DFT results

RaMgSi (P4/nmm) by r2SCAN -> solar absorptivity of the opaque material 55 %, T_vis of a 10 nm film 21 %, hyperbolic spectral bandwidth Δ(ħω) 0.00 eV, mean imaginary part of the interband dielectric function from 800 to 2500 nm 4.8
Sc2Cu2P3 (C2/m) by r2SCAN -> solar absorptivity of the opaque material 52 %, T_vis of a 10 nm film 25 %, hyperbolic spectral bandwidth Δ(ħω) 0.00 eV, mean imaginary part of the interband dielectric function from 800 to 2500 nm 18
La4SnGeTe2 (P2/m, no. 10) by r²SCAN+rVV10 -> solar absorptivity of the opaque material 62 %, T_vis of a 10 nm film 41 %, hyperbolic spectral bandwidth Δ(ħω) 0.00 eV, mean imaginary part of the interband dielectric function from 800 to 2500 nm 14